Calculated properties

r2SCAN+U predicts that Mn₃VP₆O₂₄ [R3] has a convex hull distance ΔE_hull of 56 meV atom⁻¹, a DOS at EF of 0.39 per eV per atom, an unenhanced Sommerfeld coefficient γ of 30.9 mJ/(mol K²) and a D_calc of 3.19 g/cc.

r2SCAN+rVV10 gives CeNaSe₂ [R3̄m] an isochoric heat capacity CV at T = 50 K of 40.0 J/(mol K), an isochoric heat capacity CV at T = 100 K of 76.0 J/(mol K), an isochoric heat capacity CV at T = 200 K of 92.8 J/(mol K), an isochoric heat capacity CV at T = 298 K of 96.4 J/(mol K), an isochoric heat capacity CV at T = 600 K of 98.8 J/(mol K) and an isochoric heat capacity CV at T = 1000 K of 99.6 J/(mol K).